{"formula": "Ca3Al2P4", "sg": "C2/c", "case": "electrons", "xc": "HSE06 with spin–orbit coupling", "thermoelectric power at 300 K and a carrier density of 1e+18 cm⁻³ [μV K⁻¹]": -486, "thermoelectric power at 300 K and a carrier density of 1e+19 cm⁻³ [μV K⁻¹]": -289, "thermoelectric power at 300 K and a carrier density of 1e+20 cm⁻³ [μV K⁻¹]": -111, "thermoelectric power at 300 K and a carrier density of 1e+21 cm⁻³ [μV K⁻¹]": -65}
{"formula": "NbMo3Fe8", "sg": "P3m1", "xc": "r2SCAN", "bulk modulus B [GPa]": 199}
{"formula": "LaNi2SbN", "sg": "Cmcm", "case": "(100) surface, 7.5 Å film", "xc": "r2SCAN+rVV10", "theoretical band-gap energy [eV]": 0.00}
{"formula": "Fe2Co", "sg": "P-3m1", "xc": "EAM (force field)", "lowest q = 0 optical phonon frequency ν_opt (minus sign if imaginary) [cm-1]": 144.9}
{"formula": "AcRuTlH6", "sg": "P3m1", "xc": "r2SCAN", "number of electrons in occupied 6d states per Ac atom": 1.9, "actinium 6d band centre (filled states only, valence band top at zero) [eV]": -3.71, "number of electrons in occupied 5f states per Ac atom": 0.5, "actinium 5f band centre (filled states only, valence band top at zero) [eV]": -2.97, "number of electrons in occupied 4d states per Ru atom": 7.4, "ruthenium 4d band centre (filled states only, valence band top at zero) [eV]": -1.95}
{"formula": "MgCu2SnSe4", "sg": "I-4", "xc": "rSCAN", "remark": "doubtful: it includes the strain energy of another functional's geometry", "ΔEf [eV per atom]": -0.62}
{"formula": "Mg2SiB6", "sg": "P6/mmm", "xc": "r2SCAN", "mean atomic volume [Å³/atom]": 9.1}
{"formula": "Mn23B6", "sg": "Fm-3m", "xc": "r2SCAN", "number of electrons in occupied 3d states per Mn atom": 5.7, "EF-referenced center of mass of the occupied Mn 3d partial DOS [eV]": -2.83, "number of electrons in occupied 2p states per B atom": 2.9, "EF-referenced center of mass of the occupied B 2p partial DOS [eV]": -3.93}
{"formula": "Sc2Ga3", "sg": "Fdd2", "xc": "r2SCAN", "imaginary dielectric function ε2 (interband only) at 0.5 eV": 69, "imaginary dielectric function ε2 (interband only) at 0.75 eV": 42, "imaginary dielectric function ε2 (interband only) at 1 eV": 35, "imaginary dielectric function ε2 (interband only) at 1.25 eV": 32, "imaginary dielectric function ε2 (interband only) at 1.5 eV": 31, "imaginary dielectric function ε2 (interband only) at 2 eV": 20}
{"formula": "Ba3AsOCl", "sg": "P21/m", "xc": "r2SCAN+rVV10", "main component Vzz of the EFG tensor at As [×10²¹ V/m²]": 3.43, "ηQ(As)": 0.11, "absolute value of the nuclear quadrupole coupling constant of arsenic [MHz]": 25.8, "highest zero-field quadrupole resonance frequency of the As nuclei [MHz]": 12.9, "main component Vzz of the EFG tensor at O [×10²¹ V/m²]": 1.72, "ηQ(O)": 0.88}
{"formula": "ScSi2", "sg": "I41/amd", "xc": "r2SCAN", "DOS at the Fermi level [per eV per atom]": 0.40}
{"formula": "Sr3Mg4ON4", "sg": "C2/m", "xc": "r2SCAN+U ΔSCF, scaled to measurement", "estimated position of the lowest-energy 4f–5d absorption of trivalent cerium [eV]": 1.99}
{"formula": "BeHgSi2As4(110) surface", "sg": "I-4", "xc": "r2SCAN", "specific surface energy [J/m²]": 0.70}
{"formula": "Y5AlSe4", "sg": "I4/m", "xc": "r2SCAN", "imaginary dielectric function ε2 (interband only) at 0.5 eV": 33, "imaginary dielectric function ε2 (interband only) at 0.75 eV": 12, "imaginary dielectric function ε2 (interband only) at 1 eV": 9.6, "imaginary dielectric function ε2 (interband only) at 1.25 eV": 11, "imaginary dielectric function ε2 (interband only) at 1.5 eV": 11, "imaginary dielectric function ε2 (interband only) at 2 eV": 8.2}
{"formula": "ScIn3O6", "sg": "R3", "xc": "r2SCAN+rVV10", "magnetization M [μB per atom]": 0.00}
{"formula": "ordered Ir2ZnSn0.5Ge0.5", "sg": "P4/mmm", "xc": "r2SCAN", "ρ × λ (worst axis) [×10⁻¹⁶ Ω m²]": 14.5}
{"formula": "LiCu2BP2O8(OH)2", "sg": "C2/c", "xc": "r2SCAN+U", "depth of the opposite-spin VBM below the overall VBM [eV]": 0.02, "opposite-spin conduction band edge above the CBM [eV]": 3.13}
{"formula": "ordered BaHf0.5Ti0.5N2", "sg": "P4mm", "xc": "GW (G₀W₀@r2SCAN)", "theoretical direct band gap [eV]": 2.10, "QP renormalization factor Z_VBM": 0.75, "CBM quasiparticle weight Z": 0.80, "theoretical band gap in the presence of spin-orbit coupling [eV]": 2.01, "theoretical lowest direct bandgap including spin-orbit interaction [eV]": 2.01}
{"formula": "V2WMo", "sg": "Fm-3m", "case": "at 1.5 GPa", "xc": "r2SCAN", "lowest q = 0 optical phonon frequency ν_opt (minus sign if imaginary) [cm-1]": 194.9}
{"formula": "PtAu2Al6", "sg": "Immm", "xc": "r2SCAN", "elastic stiffness C11 [GPa]": 190, "elastic stiffness C12 [GPa]": 101, "elastic stiffness C13 [GPa]": 81.0, "elastic stiffness C22 [GPa]": 167, "elastic stiffness C23 [GPa]": 104, "elastic stiffness C33 [GPa]": 189}
{"formula": "C10H14Cu2N4O8", "sg": "P-1", "xc": "r2SCAN+rVV10", "depth of the opposite-spin VBM below the overall VBM [eV]": 0.12, "opposite-spin conduction band edge above the CBM [eV]": 0.09}
{"formula": "Ag3CuAl3(110) surface", "sg": "I4mm", "case": "4.2 Å film", "xc": "HISS", "remark": "doubtful: it includes the strain energy of another functional's geometry", "specific surface energy [J/m²]": 0.95}
{"formula": "ZrIrPdZn", "sg": "I-4m2", "xc": "r2SCAN", "average net Bader charge per Zr atom [e]": 1.76, "average net Bader charge per Ir atom [e]": -1.33, "average net Bader charge per Pd atom [e]": -0.69, "average net Bader charge per Zn atom [e]": 0.26}
{"formula": "rhombohedral lanthanum oxyfluoride", "sg": "R-3m", "xc": "r2SCAN", "number of electrons in occupied 5d states per La atom": 1.1, "lanthanum 5d band centre (filled states only, valence band top at zero) [eV]": -2.25, "number of electrons in occupied 4f states per La atom": 0.2, "lanthanum 4f band centre (filled states only, valence band top at zero) [eV]": -1.32, "number of electrons in occupied 2p states per O atom": 4.7, "oxygen 2p band centre (filled states only, valence band top at zero) [eV]": -1.06}
{"formula": "C3H7NO2", "sg": "P-1", "xc": "DD-PBE0", "theoretical direct band gap [eV]": 10.08}
{"formula": "Mg2PdO4", "sg": "Imma", "xc": "r2SCAN with spin–orbit coupling", "remark": "The undoped crystal's own electrons and holes change the coefficient by 10 μV/K or more up to 10¹⁹ per cm³ at 900 K, and the second set's often at heavier doping and lower temperature too. Those values hang on the gap, and on giving electrons and holes the same relaxation time. r2SCAN usually makes a gap too narrow. HSE06 gives these bands a gap of 2.47 eV", "intrinsic electron or hole concentration at 600 K [cm^-3]": 8.6e+15, "intrinsic electron or hole concentration at 900 K [cm^-3]": 5.7e+17}
{"formula": "BaMgOS", "sg": "P63mc", "xc": "r2SCAN", "mean atomic volume [Å³/atom]": 22.6}
{"formula": "AuIrS2", "sg": "P63/mmc", "xc": "r2SCAN", "centre of the most intense infrared absorption band [cm-1]": 409, "IR intensity of the most intense mode [km/mol]": 10.8, "total infrared intensity [km/mol]": 24.7, "maximum polar LO phonon wavenumber [cm-1]": 410}
{"formula": "a-In0.67Si0.15Sn0.1Zn0.08Ox", "xc": "r2SCAN+rVV10", "remark": "a learned potential made the glass", "mass density (ρ) [g/cc]": 6.15}
{"formula": "NbRuCuSn", "sg": "F-43m", "xc": "r2SCAN", "average atomic basin volume of niobium from Bader analysis [Å³]": 14.2, "average atomic basin volume of ruthenium from Bader analysis [Å³]": 18.9, "average atomic basin volume of copper from Bader analysis [Å³]": 12.6, "average atomic basin volume of tin from Bader analysis [Å³]": 17.5}
{"formula": "Rh10GeAs4", "sg": "R-3m", "case": "(01-18) surface", "xc": "r2SCAN", "E_vac − EF [eV]": 4.63}
{"formula": "Sc2CoZn", "sg": "Fm-3m", "xc": "r2SCAN", "number of electrons in occupied 3d states per Sc atom": 2.1, "EF-referenced center of mass of the occupied Sc 3d partial DOS [eV]": -1.57, "number of electrons in occupied 3d states per Co atom": 7.8, "EF-referenced center of mass of the occupied Co 3d partial DOS [eV]": -1.97, "number of electrons in occupied 3d states per Zn atom": 9.9, "EF-referenced center of mass of the occupied Zn 3d partial DOS [eV]": -7.25}